DFT results

CaThH<sub>4</sub> (P4/mmm)
functional: DFT (r2SCAN)
λ at the reflectance dip: 400 nm
reflectivity at the bottom of the spectral dip: 9 %